DFT results

At the HSE06 level, gallium sesquiselenide (Ga2Se3) (space group P31) shows a cell volume V of 381.1 Å³ and a number of formula units Z of 3.
According to r2SCAN, Ba3SnGe3Se (space group Pnma) has a cell volume V (Z = 4) of 1071 Å³ and a volume per atom of 33.48 Å³.
According to r2SCAN, HfGeN2 (space group P4/mmm) has a cell volume V of 46.98 Å³ and a number of atoms in the cell of 4.
According to rev-vdW-DF2, VZrPtSe6 (space group P3m1) has a cell volume V (9 atoms) of 199.2 Å³.
At the PET-OMat-S (machine-learned potential) level, LiNbO3 (space group Amm2) shows a cell volume V (10 atoms) of 130.3 Å³ and a volume per atom of 13.03 Å³.
According to AM05, antifluorite dirubidium oxide (space group Fm-3m) has a cell volume V (Z = 4) of 310.6 Å³.
According to SevenNet-l3i5 (machine-learned potential), NaAu3ZrTe4 (space group P-43m) has a cell volume V of 293.7 Å³ and a number of atoms in the cell of 9.
At the PBE level, V6Pt7Ga16 (space group Fm-3m) shows a cell volume V of 1892 Å³ and a number of formula units Z of 4.
According to r2SCAN0, BaTa2O6 (space group P-31m) has a cell volume V of 139.6 Å³, a number of atoms in the cell of 9 and a volume per atom of 15.51 Å³.
At the PET-MAD-S 1.6 (machine-learned potential) level, BeCu2ZrS4 (space group P1) shows a cell volume V (Z = 2) of 281.8 Å³.
According to PBEsol, MgZnCd2Te2Se2 (space group Cm) has a cell volume V of 466.2 Å³ and a number of formula units Z of 2.
According to HSE06+D3, caesium iodate (CsIO3) (space group R3m) has a cell volume V (hexagonal axes) of 295.4 Å³ and a number of formula units Z of 3.
At the PET-OMat-S+D3(BJ) (machine-learned potential) level, Ga4As2PBi (space group P-42m) shows a cell volume V (Z = 1) of 194.7 Å³.
At the r2SCAN level, In3Al3Si5O16 (space group P21) shows a cell volume V of 843.5 Å³ and a number of atoms in the cell of 54.
At the r2SCAN level, RbRe2O6 (space group Fd-3m) shows a cell volume V of 1063 Å³, a number of formula units Z of 8 and a volume per atom of 14.76 Å³.
At the rVV10 level, ZrMo3S4Se2Te2 (space group P1) (remark: doubtful: it relaxed to a cell whose proportions differ from the given one's by over 8%) shows a cell volume V of 262.2 Å³, a number of formula units Z of 1 and a volume per atom of 21.85 Å³.
According to PBEsol, Zr4CoAg (space group P4/mmm) has a cell volume V of 114.5 Å³ and a number of atoms in the cell of 6.
According to r2SCAN, SrCo2C2 (space group I4/mmm) has a cell volume V of 122.5 Å³, a number of formula units Z of 2 and a volume per atom of 12.25 Å³.
According to r2SCAN, Cu2HgGeTe2SSe (space group Cm) has a cell volume V of 400.5 Å³ and a number of atoms in the cell of 16.
According to PBE, Fe2Sb (space group P4/nmm) has a cell volume V (6 atoms) of 96.09 Å³.
At the r2SCAN level, La7Pd17P12 (space group C2/m) shows a cell volume V of 1284 Å³ and a number of atoms in the cell of 72.
At the r2SCAN level, ZrRh5Si (space group P4/mmm) shows a cell volume V of 104.4 Å³ and a number of formula units Z of 1.
At the PBE level, Fe2P-type Pt2Ge (space group P-62m) shows a cell volume V (9 atoms) of 142.6 Å³.
According to vdW-DF2, KBiRu2O6 (space group P4/mmm) has a cell volume V of 133.7 Å³ and a number of formula units Z of 1.